First-principles data

compound  space group  case  functional  result
MnFeNiSi  F-43m  -  r²SCAN with spin–orbit coupling  orbital moments (spins along a, Mn) 0.010 μB; orbital moments (spins along a, Fe) 0.003 μB; orbital moments (spins along a, Ni) 0.024 μB
C16H19BrN2O2  P21  -  r²SCAN with spin–orbit coupling  valence spin splitting 0.00 meV; conduction spin splitting 0.00 meV
MgHg2CdTe4  I-42m  cadmium vacancy (V_{Cd}), in the growth that favours it most  r²SCAN+rVV10 with HSE06 band edges  formation energy with Fermi level at valence band top (charge +4) 1.85 eV; formation energy with Fermi level at valence band top (charge +3) 1.55 eV; formation energy with Fermi level at valence band top (charge +2) 1.32 eV; formation energy with Fermi level at valence band top (charge +1) 2.39 eV; formation energy with Fermi level at valence band top (charge 0) 1.48 eV; formation energy with Fermi level at valence band top (charge -2) 2.32 eV
YSc2MgPd4  R-3m  -  DFT-r2SCAN  permittivity at 633 nm (ε1) -5.2; permittivity at 633 nm (ε2) 6.3